Calculated properties

monoclinic Y7ScO12 in C2/c, at a temperature of 300 K | r2SCAN | phonon frequency at which cumulative κ_lat reaches 50% of the total: 67 cm-1 | phonon frequency at which cumulative κ_lat reaches 90% of the total: 137 cm-1
orthorhombic CaZrO3 in Pbam | r2SCAN | slope of E_g versus pressure: 21.2 meV/GPa | computed ∂E_g/∂(ln V): -3.43 eV | computed derivative of the smallest direct gap with respect to ln V: -3.48 eV | bulk modulus: 162 GPa [measured: CaZrO3 (GdFeO3-type perovskite, Pnma): bulk modulus = 154 GPa (isothermal, from high-pressure compression)]
cubic YMgCuZn in F-43m | r2SCAN | ⟨V_Bader⟩(Y): 16.1 Å³ | ⟨V_Bader⟩(Mg): 6.7 Å³ | ⟨V_Bader⟩(Cu): 25.7 Å³ | ⟨V_Bader⟩(Zn): 26.6 Å³
monoclinic KBaBiPoO6 in P2_1/m | r2SCAN | density of states at the Fermi energy including spin-orbit interaction: 0.12 per eV per atom
γ-Y2Si2O7 in P21/c | PBEsol | lowest Γ-point phonon frequency excluding acoustic modes (imaginary reported as negative): 65.41 cm-1 | average ε_∞: 3.321 | long-wavelength index of refraction (isotropic average): 1.822 [measured: Y2Si2O7 (phase not stated): refractive index = 1.744 (at 589 nm, greatest principal value)]
trigonal CdCo2F6 in P-31m | HSE06 | computed largest energy gap near the Fermi level: 3.974 eV | computed energy separation between the highest filled and lowest empty states: 3.974 eV | maximum atom-resolved spin moment: 2.777 Bohr magnetons
monoclinic Hf2Zr3Ni2 in C2/m | r2SCAN | single-crystal elastic constant C44: 30.2 GPa | single-crystal elastic constant C55: 33.4 GPa | single-crystal elastic constant C66: 53.9 GPa | single-crystal elastic constant C15: -1.8 GPa | single-crystal elastic constant C25: -8.8 GPa | single-crystal elastic constant C35: -4.6 GPa
orthorhombic CaPdO3 in Cmcm | r2SCAN | single-crystal elastic constant C44: 76.5 GPa | single-crystal elastic constant C55: 59.3 GPa | single-crystal elastic constant C66: 98.4 GPa
monoclinic Y2MnScS6 in P2_1/c, at a temperature of 300 K | r2SCAN | lattice contribution to the thermal conductivity: 2.0 W/m·K | κ_L (isotopically pure): 2.0 W/m·K | phonon thermal conductivity κ_ph in grains of size 100 nm: 1.7 W/m·K | phonon thermal diffusivity D_ph: 1.1 mm²/s | volumetric heat capacity at constant volume: 1.86 MJ/(m³ K) | heat-capacity-weighted mean anharmonic linewidth relative to frequency (%): 2.3
Na6Pb3P4S16 in R3m | r2SCAN | formation enthalpy: -0.84 eV/atom
tetragonal SmCoAsO in P4/nmm | r2SCAN | V/N: 16.0 Å^3/atom
orthorhombic Sr2PO3N in Pnma, Sr(i) center | HSE06 (remark: further charges may be stable) | charge-state transition level (+2/+1) referenced to the VBM: 3.91 eV | charge-state transition level (+2/+1) under the CBM: 1.34 eV | charge-state transition level (+1/0) referenced to the VBM: 4.46 eV | charge-state transition level (+1/0) under the CBM: 0.79 eV
trigonal CGe4Si in P3m1 | GFN1-xTB (tight binding) | elastic constant C44: 28.83 GPa | ν_H: 0.429 | hardness (Vickers, empirical estimate): 2.015 GPa
monoclinic Ir3Te4S2 in C2/m | r2SCAN | abs. cross section per particle volume (small sphere in water, 400–700 nm): 8.3 μm²/μm³ | abs. cross section per particle volume (small sphere in water, 700–1350 nm): 3.2 μm²/μm³
rhombohedral InNH2 in R3m | TASK | computed minimum vertical band gap: 3.112 eV
rhombohedral Ba2Pd2Zn in R-3m | r2SCAN+rVV10 | d_NN(Pd–Zn): 2.62 Å | d_NN(Ba–Pd): 3.19 Å